Calculated properties

- CuGe2La3 in Pnma, #62: DFT (r2SCAN) E_above_hull 28 meV per atom, energy of cohesion 4.67 eV per atom, density of states at the Fermi energy 0.42 per eV per atom, band value of the electronic specific heat coefficient 5.88 mJ/(mol K²), density ρ 6.44 g/cm3
- ScWCu2C in C2/m: PET-MAD, harmonic, at constant volume, on a structure that the potential relaxed and DFT didn't lattice specific heat C_v at 298 K (harmonic phonons, ML potential) 107.0 J/(mol K)
- Cu2O8Sr5 in I4/mmm, #139: DFT (r2SCAN) constant-volume heat capacity at 50 K 58 J/(mol K), constant-volume heat capacity at 100 K 150 J/(mol K), constant-volume heat capacity at 200 K 261 J/(mol K), constant-volume heat capacity at 298 K 312 J/(mol K), constant-volume heat capacity at 600 K 356 J/(mol K), constant-volume heat capacity at 1000 K 368 J/(mol K)
- CuIrNi in Imma, #74, under an applied pressure of 4.5 GPa: PBEsol+DMFT electronic specific heat coefficient 12.876 mJ/(mol K²)
- NiCuSb2 in P-3m1: PBEsol+DMFT electronic specific heat coefficient 3.968 mJ/(mol K²)
- CuNaO2 in Pnma, #62: r2SCAN+U, harmonic high-to-low edge ratio of the lowest vibrational band gap in r2SCAN with a Hubbard U correction (1 if no gap exists) 1.14, E_ZPE (r²SCAN+U) 63.7 meV per atom, r2SCAN+U vibrational entropy S_vib at 298 K 80.4 J/(mol K)
- ZnO-In2O3-SnO2-MgO glass (25 mol% SnO2, 20.5 mol% MgO and 13.6 mol% In2O3, balance ZnO): r2SCAN+rVV10 (remark: a learned potential made the glass) phonon contribution to the entropy at 300 K 2.56 k_B per atom, vibrational zero-point energy 63.1 meV per atom
- CuAlBr4 in P-42c: r2SCAN+rVV10 constant-volume heat capacity at 50 K 70.2 J/(mol K), constant-volume heat capacity at 100 K 105.6 J/(mol K), constant-volume heat capacity at 200 K 131.4 J/(mol K), constant-volume heat capacity at 298 K 140.4 J/(mol K), constant-volume heat capacity at 600 K 147.0 J/(mol K), constant-volume heat capacity at 1000 K 148.8 J/(mol K)
- NPaSn in P4/nmm, #129: DFT (r2SCAN) E_above_hull 3 meV per atom, energy of cohesion 6.06 eV per atom, density of states at the Fermi energy 0.76 per eV per atom, band value of the electronic specific heat coefficient 5.37 mJ/(mol K²), density ρ 9.90 g/cm3, formation energy E_f calculated with spin–orbit coupling (SOC) -1.278 eV per atom
- BiMg4Sn3Sr2 in P-4m2, #115: DFT (r2SCAN) E_above_hull 75 meV per atom, energy of cohesion 2.74 eV per atom, density of states at the Fermi energy 0.10 per eV per atom, band value of the electronic specific heat coefficient 2.5 mJ/(mol K²), density ρ 4.84 g/cm3, formation energy E_f calculated with spin–orbit coupling (SOC) -0.491 eV per atom
- BCuRh2Y in P4/mmm, #123: DFT (r2SCAN) E_above_hull 60 meV per atom, energy of cohesion 5.62 eV per atom, density of states at the Fermi energy 0.29 per eV per atom, band value of the electronic specific heat coefficient 3.40 mJ/(mol K²), density ρ 8.52 g/cm3
- Rh2SbZr in P63/mmc, #194: DFT (r2SCAN) E_above_hull 112 meV per atom, energy of cohesion 5.60 eV per atom, density of states at the Fermi energy 0.55 per eV per atom, band value of the electronic specific heat coefficient 5.16 mJ/(mol K²), density ρ 9.74 g/cm3, formation energy E_f calculated with spin–orbit coupling (SOC) -0.820 eV per atom
- Nb12Sn3Ta in Pmmm, #47: DFT (r2SCAN) E_above_hull 0.0 meV per atom, energy of cohesion 6.13 eV per atom, density of states at the Fermi energy 1.02 per eV per atom, band value of the electronic specific heat coefficient 38.2 mJ/(mol K²), density ρ 9.24 g/cm3, formation energy E_f calculated with spin–orbit coupling (SOC) -0.201 eV per atom
- Sc2Te in Pnma: DFT (r2SCAN) entropy of lattice vibrations at 50 K 9.9 J/(mol K), entropy of lattice vibrations at 100 K 34.5 J/(mol K), entropy of lattice vibrations at 200 K 75.3 J/(mol K), entropy of lattice vibrations at 298 K 102.9 J/(mol K), entropy of lattice vibrations at 600 K 153.6 J/(mol K), entropy of lattice vibrations at 1000 K 191.4 J/(mol K)
- V3Zn4 in P63/m, #176: DFT (r2SCAN) energy of cohesion 2.86 eV per atom, density of states at the Fermi energy 0.30 per eV per atom, band value of the electronic specific heat coefficient 4.97 mJ/(mol K²), density ρ 7.03 g/cm3
- Nb3O9Sc in C2/c, #15: r2SCAN, harmonic upper bound over lower bound of the lowest forbidden phonon frequency range (DFT-r2SCAN, 1 if there is none) 1.46, r2SCAN zero-point vibrational energy 69.1 meV per atom, r2SCAN vibrational entropy at 298 K 292 J/(mol K)